Calculations on orthorhombic MgEuH₄ [Cmc2₁] with r2SCAN and HSE06 (remark: signs depend on the cell's orientation) yield a piezoelectric stress constant (e15) of -0.15 C m⁻², a piezoelectric stress constant (e24) of 0.15 C m⁻², a piezoelectric stress constant (e31) of 0.40 C m⁻², a piezoelectric stress constant (e32) of -0.13 C m⁻² and a piezoelectric stress constant (e33) of -0.62 C m⁻².
Calculations on monoclinic Sn₄Se₃S [Pm] with r2SCAN+rVV10 and r2SCAN (remark: signs depend on the cell's orientation) yield a piezoelectric stress constant (e31) of -0.06 C m⁻², a piezoelectric stress constant (e32) of -0.03 C m⁻², a piezoelectric stress constant (e33) of 0.34 C m⁻² and a piezoelectric stress constant (e35) of 0.02 C m⁻².
Calculations on NaYP2O7 [P21] with r2SCAN (remark: signs depend on the cell's orientation) yield a piezoelectric stress constant (e34) of 0.00 C m⁻² and a piezoelectric stress constant (e36) of 0.15 C m⁻².
Calculations on hexagonal CuLa₃GeSe₇ [P6₃] with r2SCAN+rVV10 and r2SCAN (remark: signs depend on the cell's orientation) yield a piezoelectric stress constant (e14) of 0.03 C m⁻², a piezoelectric stress constant (e15) of 0.21 C m⁻², a piezoelectric stress constant (e31) of 0.44 C m⁻² and a piezoelectric stress constant (e33) of -0.61 C m⁻².
Calculations on hexagonal LiKSO₄ with r2SCAN (remark: signs depend on the cell's orientation) yield a piezoelectric stress constant (e14) of -0.02 C m⁻², a piezoelectric stress constant (e15) of 0.10 C m⁻², a piezoelectric stress constant (e31) of 0.12 C m⁻² and a piezoelectric stress constant (e33) of -0.21 C m⁻².
Calculations on Sr2Al2GeO7 [P21] with r2SCAN (remark: signs depend on the cell's orientation) yield a piezoelectric stress constant (e34) of -0.01 C m⁻² and a piezoelectric stress constant (e36) of 0.29 C m⁻².
Calculations on monoclinic V₂CdCs₂O₆Cl₂ [Cm] with r2SCAN (remark: signs depend on the cell's orientation) yield a piezoelectric stress constant (e31) of 0.35 C m⁻², a piezoelectric stress constant (e32) of 0.18 C m⁻², a piezoelectric stress constant (e33) of 0.66 C m⁻² and a piezoelectric stress constant (e35) of -0.05 C m⁻².
Calculations on Zr2(PO4)2(SO4) [Cc] with r2SCAN (remark: signs depend on the cell's orientation) yield a piezoelectric stress constant (e11) of 0.12 C m⁻², a piezoelectric stress constant (e12) of 0.06 C m⁻², a piezoelectric stress constant (e13) of 0.04 C m⁻², a piezoelectric stress constant (e15) of -0.03 C m⁻², a piezoelectric stress constant (e24) of 0.07 C m⁻² and a piezoelectric stress constant (e26) of 0.02 C m⁻².
With r2SCAN, we obtain for Ba3Sc2Ge4O14 [C2] (remark: signs depend on the cell's orientation) a piezoelectric stress constant (e14) of 0.14 C m⁻², a piezoelectric stress constant (e16) of -0.31 C m⁻², a piezoelectric stress constant (e21) of -0.43 C m⁻², a piezoelectric stress constant (e22) of 0.45 C m⁻², a piezoelectric stress constant (e23) of -0.22 C m⁻² and a piezoelectric stress constant (e25) of 0.06 C m⁻².
With r2SCAN+rVV10 and r2SCAN, we obtain for monoclinic Sn₂P₂Se₆ [Pc] (remark: signs depend on the cell's orientation) a piezoelectric stress constant (e31) of 0.44 C m⁻², a piezoelectric stress constant (e32) of 0.57 C m⁻², a piezoelectric stress constant (e33) of 1.27 C m⁻² and a piezoelectric stress constant (e35) of 0.03 C m⁻².
With r2SCAN+U and HSE06, we obtain for InV3O8 [P1] (remark: signs depend on the cell's orientation) a piezoelectric stress constant (e21) of 0.76 C m⁻², a piezoelectric stress constant (e22) of -0.61 C m⁻², a piezoelectric stress constant (e23) of -0.43 C m⁻², a piezoelectric stress constant (e24) of 0.24 C m⁻², a piezoelectric stress constant (e25) of 0.06 C m⁻² and a piezoelectric stress constant (e26) of -0.04 C m⁻².
With r2SCAN+rVV10 and r2SCAN, we obtain for rhombohedral Ge₂SeS [R3m] (remark: signs depend on the cell's orientation) a piezoelectric stress constant (e15) of 0.08 C m⁻², a piezoelectric stress constant (e22) of -0.62 C m⁻², a piezoelectric stress constant (e31) of -0.35 C m⁻² and a piezoelectric stress constant (e33) of 0.57 C m⁻².
Calculations on LaInO3 [P63cm] with r2SCAN (remark: signs depend on the cell's orientation) yield a piezoelectric stress constant (e15) of 0.02 C m⁻², a piezoelectric stress constant (e31) of -0.08 C m⁻² and a piezoelectric stress constant (e33) of 0.28 C m⁻².
Calculations on rhombohedral Ga₄HgP₄Se [R3m] with r2SCAN (remark: signs depend on the cell's orientation) yield a piezoelectric stress constant (e15) of 0.37 C m⁻², a piezoelectric stress constant (e22) of 0.11 C m⁻², a piezoelectric stress constant (e31) of 0.06 C m⁻² and a piezoelectric stress constant (e33) of 0.07 C m⁻².
Calculations on monoclinic CrAgTeO₆ [Cc] with r2SCAN and HSE06 (remark: signs depend on the cell's orientation) yield a piezoelectric stress constant (e11) of 0.54 C m⁻², a piezoelectric stress constant (e12) of -0.15 C m⁻², a piezoelectric stress constant (e13) of -0.03 C m⁻², a piezoelectric stress constant (e15) of 0.01 C m⁻², a piezoelectric stress constant (e24) of 0.04 C m⁻² and a piezoelectric stress constant (e26) of -0.22 C m⁻².
Calculations on trigonal HgMgS₂ [P3m1] with r2SCAN (remark: signs depend on the cell's orientation) yield a piezoelectric stress constant (e15) of 0.27 C m⁻², a piezoelectric stress constant (e22) of -0.13 C m⁻², a piezoelectric stress constant (e31) of 0.28 C m⁻² and a piezoelectric stress constant (e33) of -0.51 C m⁻².